Computed values

[DFT (r2SCAN)] In₂TiMg [#123]: F_vib(50 K) = 28 meV per atom, F_vib(100 K) = 24 meV per atom, F_vib(200 K) = 4 meV per atom, F_vib(298 K) = -27 meV per atom, F_vib(600 K) = -166 meV per atom, F_vib(1000 K) = -410 meV per atom
[DFT (r2SCAN)] In₆Ni₄Y [#121]: ⟨q_Bader⟩(Y) = 1.63 e, ⟨q_Bader⟩(Ni) = -0.58 e, ⟨q_Bader⟩(In) = 0.12 e
[r²SCAN+rVV10 with HSE06 band edges] film of tetragonal Ba₂ZrO₄(001) on TiO₂(100) (P4₂/mnm): ΔE_v (Ba₂ZrO₄ relative to TiO₂) = 2.14 eV, ΔE_c (Ba₂ZrO₄ relative to TiO₂) = 3.38 eV
[DFT (PBEsol)] Ir₂Mo₅VZr₄ [#38]: volume per atom = 17.1 A^3/atom